{"compound": "NiMo₆Se₈", "space_group": "No. 1", "method": "r2SCAN", "hull distance [meV atom⁻¹]": 36, "atomization energy per atom [eV/atom]": 4.48, "DOS at the Fermi level [per eV per atom]": 0.18, "unenhanced Sommerfeld coefficient γ [mJ/(mol K²)]": 6.5, "theoretical density [g/cc]": 6.72}
{"compound": "MgCuAl", "space_group": "No. 63", "method": "r2SCAN", "hull distance [meV atom⁻¹]": 58, "atomization energy per atom [eV/atom]": 3.22, "DOS at the Fermi level [per eV per atom]": 0.27, "unenhanced Sommerfeld coefficient γ [mJ/(mol K²)]": 1.89, "theoretical density [g/cc]": 3.92}
{"compound": "YIrGa₄", "space_group": "No. 63", "method": "r2SCAN", "hull distance [meV atom⁻¹]": 63, "atomization energy per atom [eV/atom]": 4.42, "DOS at the Fermi level [per eV per atom]": 0.27, "unenhanced Sommerfeld coefficient γ [mJ/(mol K²)]": 3.84, "theoretical density [g/cc]": 8.64, "formation energy E_f calculated with spin–orbit coupling (SOC) [eV/atom]": -0.643}
{"compound": "Li₃Ga₃As₄O₁₂", "space_group": "No. 220", "method": "r2SCAN, harmonic", "ω_upper/ω_lower of the lowest phonon gap (r2SCAN, 1 if none)": 1.48, "r2SCAN zero-point vibrational energy [meV atom⁻¹]": 67.1, "r2SCAN phonon entropy Sph(298 K) [J/(mol K)]": 466}
{"compound": "WB2", "space_group": "R-3m", "method": "PET-OMAD-S (machine-learned potential)", "S(298.15 K) [J/(mol K)]": 44.16}
{"compound": "YAu₆Sn", "space_group": "No. 12", "method": "r2SCAN", "hull distance [meV atom⁻¹]": 51, "atomization energy per atom [eV/atom]": 3.86, "DOS at the Fermi level [per eV per atom]": 0.24, "unenhanced Sommerfeld coefficient γ [mJ/(mol K²)]": 4.48, "theoretical density [g/cc]": 14.91, "formation energy E_f calculated with spin–orbit coupling (SOC) [eV/atom]": -0.369}
{"compound": "Sc₂Pt₃Ge₂", "space_group": "No. 55", "method": "r2SCAN", "hull distance [meV atom⁻¹]": 0.0, "atomization energy per atom [eV/atom]": 5.79, "DOS at the Fermi level [per eV per atom]": 0.23, "unenhanced Sommerfeld coefficient γ [mJ/(mol K²)]": 3.71, "theoretical density [g/cc]": 11.6, "formation energy E_f calculated with spin–orbit coupling (SOC) [eV/atom]": -1.071}
{"compound": "Hf₅Sn₄", "space_group": "No. 193", "method": "r2SCAN", "constant-volume heat capacity at 50 K [J/(mol K)]": 94.5, "constant-volume heat capacity at 100 K [J/(mol K)]": 171.0, "constant-volume heat capacity at 200 K [J/(mol K)]": 208.8, "constant-volume heat capacity at 298 K [J/(mol K)]": 216.9, "constant-volume heat capacity at 600 K [J/(mol K)]": 222.3, "constant-volume heat capacity at 1000 K [J/(mol K)]": 224.1}